Simulation summary

CaV2Ir2 [I4/mmm] was studied in r²SCAN, where its Im ε_inter at ħω = 0.5 eV equals 65, its Im ε_inter at ħω = 0.75 eV equals 50, its Im ε_inter at ħω = 1 eV equals 40, its Im ε_inter at ħω = 1.25 eV equals 25, its Im ε_inter at ħω = 1.5 eV equals 21 and its Im ε_inter at ħω = 2 eV equals 18.
Within r²SCAN, CaYZnGa [F-43m] is found to have an Im ε_inter at ħω = 3 eV of 13 and an Im ε_inter at ħω = 5 eV of 5.3.
Y2RuAl3 [R-3m] was studied in r²SCAN, where its Im ε_inter at ħω = 0.5 eV equals 46, its Im ε_inter at ħω = 0.75 eV equals 55, its Im ε_inter at ħω = 1 eV equals 42, its Im ε_inter at ħω = 1.25 eV equals 29, its Im ε_inter at ħω = 1.5 eV equals 20 and its Im ε_inter at ħω = 2 eV equals 15.
La6InSe5 [C2/m] was studied in r2SCAN+rVV10, where its Im ε_inter at ħω = 3 eV equals 3.7 and its Im ε_inter at ħω = 5 eV equals 6.4.